Computed values

crystal, space group, functional, result
Fr3VCl6·4H2O, Immm, r²SCAN+U, energy above hull 0.0 meV/atom; density 3.55 g/cm³; formation energy with spin-orbit coupling -1.517 eV/atom
CaO4Sr, No. 12, r2SCAN, electronic permittivity by r2SCAN 3.17